DFT results

Within r²SCAN, BaSr₁₁Al₄O₁₆F₄ [P422] (remark: signs depend on the cell's orientation) is found to have a piezoelectric coefficient d14 of 0.5 pC/N.
Within r²SCAN, Ga7S10 [R32] (remark: signs depend on the cell's orientation) is found to have a piezoelectric coefficient d11 of -1.4 pC/N and a piezoelectric coefficient d14 of 2.1 pC/N.
o-silicon monophosphide was studied in r²SCAN+rVV10 and r²SCAN (remark: signs depend on the cell's orientation), where its piezoelectric coefficient d15 equals 1.4 pC/N, its piezoelectric coefficient d24 equals 1.0 pC/N, its piezoelectric coefficient d31 equals 0.0 pC/N, its piezoelectric coefficient d32 equals -0.2 pC/N and its piezoelectric coefficient d33 equals 1.3 pC/N.
sodium metaaluminate [P4₁2₁2] was studied in r²SCAN (remark: signs depend on the cell's orientation), where its piezoelectric coefficient d14 equals 0.6 pC/N.